DFT results

Ti3AlB (space group Pm-3m); DFT-r2SCAN; formation energy: -0.5 eV per atom
La6Ni8H (space group C2), no spin; DFT-r2SCAN; formation energy: -0.3 eV per atom
ThNiAl (space group P-62m); DFT-PBEsol; formation energy: -0.6 eV per atom
zinc-blende ZnS (space group F-43m), +1.5% uniaxial strain along [111]; PW91; calculated smallest direct gap: 2.122 eV; vs measured: unstrained ZnS (β, F-43m): band gap = 3.54 eV (300 K)
Cd2ZnS3 (space group Imm2); PET-OMAD-S (machine-learned potential); volume: 23 Å³ per atom
BeLa2Sb2Te (space group P-6m2), under 1.5 GPa pressure; rev-vdW-DF2; calculated smallest direct gap: 0.676 eV
MgRh3 (space group I4/mmm); DFT-r2SCAN; magnetic moment: 0.0 μB per atom
PbEuCl4 (space group P4/mmm); r2SCAN+rVV10; formation energy: -2.1 eV per atom
scheelite-type hafnium germanate; DFT-HSE06; formation energy: -2.7 eV per atom
Hf2MnNi (space group Fm-3m); DFT-r2SCAN; formation energy: -0.2 eV per atom
CrTiO3 (space group R-3); r2SCAN+rVV10; density: 4.91 g/cm³; cohesive energy: 6.28 eV/atom
CoNi3Al4 (space group Im-3m); DFT-PBE; magnetic moment: 0.1 μB per atom
LiAuS (space group Fddd), Br substituting for S, 1 in 8; PW91; calculated gap between filled and empty levels: 0.000 eV
B2 ScCu; DFT-PBEsol (remark: doubtful); mean Grüneisen parameter at 300 K: 1.571
Na3TcO2N2 (space group C2); r2SCAN+rVV10; density: 3.00 g/cm³; cohesive energy: 4.25 eV/atom
Li2BaI4 (space group I422); r2SCAN+rVV10; magnetic moment: 0.0 μB per atom
Lu2ZrO4Te (space group P4/mmm); DFT-r2SCAN; calculated least direct gap: 1.83 eV
Pt2BeAl (space group P21); DFT-r2SCAN; magnetic moment: 0.0 μB per atom
cesium calcium iodide (space group P63/mmc); r2SCAN+rVV10; volume: 45 Å³ per atom
Pt3Ge (space group P4/mbm); DFT-PBE; density: 17.46 g/cm³; energy above competing phases: 29 meV/atom; cohesive energy: 5.38 eV/atom; states at Fermi level: 0.21 per eV per atom
MgCoAs (space group Pnma); DFT-PBEsol (remark: the magnetic order is undecided); magnetic moment: 0.0 μB per atom
LaNi (space group Cmcm); DFT-PBEsol; density of states within about 0.2 eV of the Fermi level: 0.829 states/eV per atom; mean Fermi velocity: 3.959 10⁵ m/s; Drude plasma energy (mean over directions): 4.600 eV; resistivity times mean free path, ρλ (mean over directions): 11.31 10⁻¹⁶ Ω m²
PbSb2Te4 (space group R-3m); r2SCAN, of the electrons alone, at long wavelengths; birefringence: 0.945; refractive index: 5.620
KMgP (space group P4/nmm); r2SCAN+rVV10; density: 2.13 g/cm³; energy above competing phases: -172 meV/atom; cohesive energy: 2.91 eV/atom
InAl3P4 (space group P-4m2); GFN1-xTB (tight binding); volume: 23 Å³ per atom
Ba3PbS4 (space group Pm-3m); r2SCAN+rVV10; mean mass of the heavier carrier: 0.31 mₑ
LuZn2 (space group Imma); r2SCAN+rVV10; volume: 18 Å³ per atom
LaH2S2Cl (space group P21/m); time-dependent LDA; main peak of electron energy loss by TDDFT: 24.8 eV
TiV2C3 (space group P63/mmc); DFT-r2SCAN; density: 5.47 g/cm³; energy above competing phases: 86 meV/atom; cohesive energy: 6.79 eV/atom; states at Fermi level: 0.45 per eV per atom
HfO2 (space group P42/nmc), (100) surface, 7.1 Å film; PBE0@PBE; surface electron affinity: 1.1 eV; vs measured: HfO2 (phase not stated): surface electron affinity = 2.7 eV
Na3Be4As4 (space group P-6m2); DFT-PBE; calculated band gap: 0.0 eV
HfZrN2 (space group P-6m2), C-for-N substitution (C_N) (next to 6 Hf), with 5.56% carbon; DFT (LDA); density of states within about 0.4 eV of the Fermi level: 0.265 states/eV per atom